Calculated properties

When Ba4CaSb3O12 (Im-3m) is calculated with r2SCAN meta-GGA, the unit-cell volume is 591.6 Å³ and the number of formula units Z is 2.
We ran PET-OMAD-S+D3(BJ) (machine-learned potential) on KI (potassium iodide) (Pm-3m, #221) and found that its unit-cell volume is 69.48 Å³ and its number of formula units Z is 1.